{"compound": "cubic Mg₃NiO₄", "space_group": "No. 221", "method": "spin-polarised G₀W₀@HSE06 (with r2SCAN+U's spin-orbit coupling added)", "splitting of the conduction edge between the spins by G0W0 from HSE06 with spin-orbit coupling [eV]": 0.00, "band gap by G0W0 from HSE06 with spin-orbit coupling [eV]": 6.25, "margin from the conduction edge up to the lowest empty d level by G0W0 from HSE06 with spin-orbit coupling [eV]": 0.00}